Computed values

mBEEF predicts that Ga2Al2BAs5 (R3m) (remark: doubtful: it includes the strain energy of another functional's geometry) has an E_form of -0.33 eV atom⁻¹.